DFT results

Compound, Symmetry, Method, Result
FeTiO3(OH), Pc, r²SCAN+U, unit cell volume (Z = 2) 129.2 Å³
Sr2HfPtO6, Fm-3m, HSE06, unit cell volume (Z = 4) 517.4 Å³
CuZnO2, P3m1, PBE, unit cell volume 48.40 Å³; number of atoms in the cell 4; volume per atom 12.10 Å³
monoclinic Pd2F5, "C2, monoclinic", r2SCAN, unit cell volume 373.5 Å³; number of atoms in the cell 28